Calculated properties

VFeB3 (Cmcm) by DFT (PBE) -> unit cell volume 157.6 Å³, number of formula units Z 4, volume per atom 7.880 Å³
InCl2F (Immm, No. 71) by r2SCAN+rVV10 -> unit cell volume (8 atoms) 177.0 Å³